First-principles data

Q: What does r2SCAN+rVV10 give for ZnInGaS4 (I-4)?
A: The unit-cell volume (Z = 2) is 312.5 Å³ and the volume per atom is 22.32 Å³.

Task: estimate the DFT (PBEsol) result for Rb2KAsCl6 (Fm-3m).
Answer: unit cell volume (Z = 4) 1242 Å³

Q: What does r2SCAN meta-GGA give for Ca2ZnN (Cmcm)?
A: The cell volume (Z = 4) is 325.6 Å³.

Task: estimate the Tersoff (force field) result for lonsdaleite germanium.
Answer: unit cell volume 90.50 Å³, number of atoms in the cell 4 and volume per atom 22.63 Å³

Task: estimate the DFT (PBEsol) result for LaCu3Ni2 (Cmmm).
Answer: unit cell volume 174.4 Å³ and number of atoms in the cell 12

Task: estimate the r2SCAN meta-GGA result for Ru2CuAl (I-4m2).
Answer: cell volume V 105.1 Å³ and number of atoms in the cell 8

Q: What does r2SCAN meta-GGA give for Cs3Nb(O2)4 (I-42m)?
A: The unit-cell volume (24 atoms) is 457.9 Å³.

Q: What does HSE06 hybrid DFT give for LaNbO4 (I41/a)?
A: The conventional cell volume is 338.4 Å³, the number of formula units Z is 4 and the volume per atom is 14.10 Å³.